DFT results

Eu4Cs3Cl12 (Im-3, No. 204) / r²SCAN+rVV10 / unit cell volume (38 atoms): 1353 Å³
Ga2NAs (P3m1) / vdW-DF / cell volume V: 74.90 Å³ / number of formula units Z: 1 / volume per atom: 18.72 Å³
SO2 (Aea2) / SCAN+rVV10 / unit cell volume: 196.2 Å³ / number of formula units Z: 4
rock-salt VN (Fm-3m) / r²SCAN+D4 / unit cell volume: 70.64 Å³ / number of atoms in the cell: 8 / volume per atom: 8.830 Å³
In4N2PAs (Pm, No. 6) / PET-MAD-S 1.6 (machine-learned potential) / volume of the conventional unit cell: 164.0 Å³ / number of formula units Z: 1
Cu4BaN2 (P-1, No. 2) / DFT (r2SCAN) / conventional cell volume: 311.4 Å³ / number of formula units Z: 3
Cs3RbNa2Sb2 (P3m1) / DFT (LDA) / volume of the conventional unit cell: 324.6 Å³ / number of formula units Z: 1
AlZn2AgTe4 (I-42m, No. 121) / rev-vdW-DF2 / unit cell volume: 487.5 Å³ / number of atoms in the cell: 16
TaK2I6 (Fm-3m, No. 225) / DFT (r2SCAN) / unit cell volume (36 atoms): 1487 Å³ / volume per atom: 41.31 Å³
BiAg2LiCl6 (R3, No. 146) / DFT (r2SCAN) / cell volume V (hexagonal axes, 30 atoms): 734.0 Å³
Al2Mo2Ti (P4/mbm, No. 127) / HSE12 / unit-cell volume (Z = 2): 151.9 Å³
SnCuAu4Mg2 (R-3m, No. 166) / DFT (PBEsol) / cell volume V (hexagonal axes): 413.2 Å³ / number of atoms in the cell: 24
Ba3P4 (Fdd2, No. 43) / PET-OMAD-S+D3(BJ) (machine-learned potential) / unit-cell volume: 1543 Å³ / number of formula units Z: 8
Cs2Sr2PBi (P4mm, No. 99) / DFT (r2SCAN) / unit cell volume (Z = 1): 267.8 Å³ / volume per atom: 44.63 Å³
Cu4Si2SeSTe4 (Cm, No. 8) / hybrid DFT (HSE06) / unit cell volume (24 atoms): 569.7 Å³
LuGdO3 (Pnma, No. 62) / DFT (r2SCAN) / volume of the unit cell: 274.8 Å³ / number of atoms in the cell: 20
Hf2LaKO6 (Pmm2, No. 25) / DFT (PBE) / unit-cell volume: 142.6 Å³ / number of formula units Z: 1
schafarzikite (FeSb2O4) / r²SCAN+U / cell volume (28 atoms): 447.2 Å³ / volume per atom: 15.97 Å³
MoTaSi (Fmmm, No. 69) / r²SCAN+SOC / volume of the unit cell (Z = 8): 364.9 Å³
ZnTiS3O12 (R3c, No. 161) / DFT (r2SCAN) / unit-cell volume (hexagonal axes, 102 atoms): 1382 Å³
Sc4SeS4 (C2/m, No. 12) / DFT (r2SCAN) / unit cell volume (Z = 2): 365.8 Å³
Ba2Ag4BiAs3 (P-4m2) / r²SCAN+rVV10 / volume of the unit cell: 243.7 Å³ / number of atoms in the cell: 10
In3Rh (P42/mnm, No. 136) / DFT (r2SCAN) / unit cell volume: 355.0 Å³ / number of formula units Z: 4
TaHfC2 (R-3m, No. 166) / DFT (r2SCAN) / conventional cell volume (hexagonal axes, Z = 3): 140.7 Å³
PtCo2Fe3 (Cmmm, No. 65) / MACE-MPA-0 (machine-learned potential) (remark: doubtful: it relaxed to a cell whose proportions differ from the given one's by over 8%) / unit-cell volume: 151.5 Å³ / number of atoms in the cell: 12
HfZrPb2O6 (R3m, No. 160) / DFT (PBE) / unit cell volume (hexagonal axes, 30 atoms): 444.9 Å³
NbAlC2 (R-3m, No. 166) / PET-OMAD-S (machine-learned potential) / unit cell volume (hexagonal axes): 124.2 Å³ / number of atoms in the cell: 12
AuRuHf2 (Fm-3m, No. 225) / DFT (LDA) / unit cell volume (16 atoms): 278.4 Å³ / volume per atom: 17.40 Å³
W2SiGe (Pmm2, No. 25) / MACE-MPA-0 (machine-learned potential) / conventional cell volume: 61.92 Å³ / number of formula units Z: 1
Rb3CsOBr2 (Immm, No. 71) / DFT (r2SCAN) / unit-cell volume: 544.5 Å³ / number of atoms in the cell: 14 / volume per atom: 38.90 Å³
AuAgS (Fddd, No. 70) / DFT (r2SCAN) / unit cell volume (48 atoms): 1012 Å³
Hf2CuNi3Al2 (P-4m2) / HISS+SOC / conventional cell volume: 111.8 Å³ / number of atoms in the cell: 8